Calculated properties

orthorhombic SrRuO3(010)/cubic SrTiO3(100) stack by r2SCAN+rVV10 (remark: this method failed a lab check: work of separation) → work of separation per unit area 3.17 J/m^2
Pnma YF3(010) on R-3m RbLaO2(10-14) by r2SCAN+rVV10 → work of separation per unit area 0.77 J/m^2, smallest cross-interface atomic separation 2.12 Å, interface dipole 2.49 eV
hexagonal Cr2AlC(0001)/trigonal CaMg2Sb2(0001) stack by r2SCAN+rVV10 (remark: this method failed a lab check: work of separation) → work of separation per unit area 2.23 J/m^2
Fm-3m Pt(110) on P213 PtAl(110) by r2SCAN+rVV10 → work of separation per unit area 4.51 J/m^2, smallest cross-interface atomic separation 2.41 Å, work function difference (film minus the substrate) 0.698 eV
Pm-3m KMnF3(100) on F-43m GaSb(100) by r2SCAN+rVV10 → work of separation per unit area 0.797 J/m^2, smallest cross-interface atomic separation 1.96 Å, interface dipole -1.21 eV
Fm-3m Ir2P(110) on R-3c Ti2O3(01-12) by r2SCAN+rVV10 → work of separation per unit area 2.13 J/m^2, smallest cross-interface atomic separation 2.15 Å, work function difference (film minus the substrate) 2.23 eV
cubic ZrIr3(110)/monoclinic Ba3As14(010) stack by r2SCAN+rVV10 (remark: this method failed a lab check: work of separation) → work of separation per unit area 3.29 J/m^2
cubic ThN(100)/cubic Y2C3(100) stack by r2SCAN+rVV10 → work of separation per unit area 1.84 J/m^2, smallest cross-interface atomic separation 2.34 Å, work function difference (film minus the substrate) -0.62 eV
cubic YPd3(110)/cubic ScPt(110) stack by r2SCAN+rVV10 → work of separation per unit area 3.37 J/m^2, smallest cross-interface atomic separation 2.49 Å, work function difference (film minus the substrate) 0.75 eV
W(111) [Pm-3n]/rhombohedral Y2C(0001) stack by r2SCAN+rVV10 → work of separation per unit area 3.32 J/m^2, smallest cross-interface atomic separation 3.14 Å, work function difference (film minus the substrate) 0.47 eV
R-3m SrSn2As2(0001) on I4/mcm Ta2B(101) by r2SCAN+rVV10 → work of separation per unit area 2.09 J/m^2, smallest cross-interface atomic separation 2.27 Å, work function difference (film minus the substrate) 0.14 eV
Pb(111)/tetragonal zirconia-type ZrO2(001) stack by r2SCAN+rVV10 (remark: this method failed a lab check: a work of adhesion's change between two substrates) → interface separation energy 0.370 J/m^2, work of adhesion W_ad (at most 2γ_metal) 0.373 J/m^2, equilibrium wetting angle θ_eq 101 deg
monoclinic AlGa3N4(010) [wurtzite (11-20)]/tetragonal ZrSiO4(110) stack by r2SCAN+rVV10 → work of separation per unit area 1.15 J/m^2, smallest cross-interface atomic separation 1.74 Å, interface dipole -0.09 eV
orthorhombic Sr2Nb2O7(010)/cubic SrTiO3(110) stack by r2SCAN+rVV10 → work of separation per unit area 1.09 J/m^2, smallest cross-interface atomic separation 2.41 Å, interface dipole -0.208 eV
tetragonal TiAl3(001)/cubic MgO(100) stack by r2SCAN+rVV10 (remark: this method failed a lab check: work of separation) → work of separation per unit area 0.776 J/m^2
Fm-3m NbN(100) on Pm-3m HfIr3(100) by r2SCAN+rVV10 → work of separation per unit area 3.95 J/m^2, smallest cross-interface atomic separation 2.19 Å, work function difference (film minus the substrate) -1.87 eV
Pm-3m YPd3(111) on Fm-3m Mg2Ge(111) by r2SCAN+rVV10 (remark: this method failed a lab check: work of separation) → work of separation per unit area 1.73 J/m^2
R3m InSe(0001) on P42/nmc ZrO2(101) by r2SCAN+rVV10 → work of separation per unit area 0.29 J/m^2, smallest cross-interface atomic separation 3.13 Å, interface dipole 0.00 eV
cubic LaSn3(110)/orthorhombic AlTaO4(010) stack by r2SCAN+rVV10 (remark: this method failed a lab check: work of separation) → work of separation per unit area 0.87 J/m^2
cubic LiI(100)/monoclinic As2Se3(010) stack by r2SCAN+rVV10 → work of separation per unit area 0.263 J/m^2, smallest cross-interface atomic separation 3.05 Å, interface dipole -0.00852 eV
Ir(111)/LaAlO3(10−10) stack by r2SCAN+rVV10 (remark: this method failed a lab check: a work of adhesion's change between two substrates) → interface separation energy 1.13 J/m^2, work of adhesion W_ad (at most 2γ_metal) 1.13 J/m^2, equilibrium wetting angle θ_eq 128 deg
Fm-3m MgSe(100) on Cmce Bi2TeO6(010) by r2SCAN+rVV10 → work of separation per unit area 1.37 J/m^2, smallest cross-interface atomic separation 2.01 Å, interface dipole -1.20 eV
monoclinic Bi2Ti4O11(201)/cubic GaSb(110) stack by r2SCAN+rVV10 → work of separation per unit area 0.541 J/m^2, smallest cross-interface atomic separation 1.86 Å
I-42d CuBSe2(101) on Fd-3m Si(110), fit 2 by r2SCAN+rVV10 → work of separation per unit area 1.64 J/m^2, smallest cross-interface atomic separation 2.28 Å, interface dipole -0.457 eV
Ca(001)/Ti-ended Ti2AlC(0001) stack by r2SCAN+rVV10 → interface separation energy 1.98 J/m^2, work of adhesion W_ad (at most 2γ_metal) 1.10 J/m^2, equilibrium wetting angle θ_eq 0 deg, interfacial distance 2.90 Å
tetragonal Ta5Ge3(110)/cubic AlSb(110) stack by r2SCAN+rVV10 (remark: this method failed a lab check: work of separation) → work of separation per unit area 2.35 J/m^2
cubic NaCl(100)/tetragonal Cu2CdSnS4(001) stack by r2SCAN+rVV10 → work of separation per unit area 0.36 J/m^2, smallest cross-interface atomic separation 2.79 Å, interface dipole -0.67 eV
cubic TiN(100)/hexagonal Sm(0001) stack by r2SCAN+rVV10 → work of separation per unit area 2.08 J/m^2, smallest cross-interface atomic separation 2.45 Å, work function difference (film minus the substrate) -0.503 eV
cubic YB12(110)/cubic Ca2Ta2O7(110) stack by r2SCAN+rVV10 (remark: this method failed a lab check: work of separation) → work of separation per unit area 1.30 J/m^2
Fm-3m Pd(100) on Cmcm InVO4(010), fit 2 by r2SCAN+rVV10 (remark: this method failed a lab check: work of separation) → work of separation per unit area 1.44 J/m^2
Fm-3m Ar(100) on Fm-3m AgCl(100) by r2SCAN+rVV10 → work of separation per unit area 0.14 J/m^2, smallest cross-interface atomic separation 3.45 Å, interface dipole -0.24 eV
tetragonal SrMoO4(001)/trigonal CaI2(0001) stack by r2SCAN+rVV10 → work of separation per unit area 0.223 J/m^2, smallest cross-interface atomic separation 3.29 Å, interface dipole 0.287 eV